We ran AK13 on SrCd$_2$O$_3$ (strontium cadmium oxide) (space group Immm) and found that its directionally averaged hole effective mass (harmonic mean) is 1.247 m₀.
When C6H9BrN2Se2 (space group C2/c) is calculated with optB88-vdW (remark: doubtful), the directionally averaged hole effective mass (harmonic mean) is 3.167 m₀.
When ScPO4 (space group Cmcm) is calculated with MS1 (remark: doubtful), the directionally averaged hole effective mass (harmonic mean) is 1.935 m₀.
When ordered Ba$_{0.5}$Sr$_{0.5}$Bi$_2$O$_4$ (space group Cm) is calculated with r2SCAN+D3(BJ) (remark: doubtful), the directionally averaged hole effective mass (harmonic mean) is 1.863 m₀.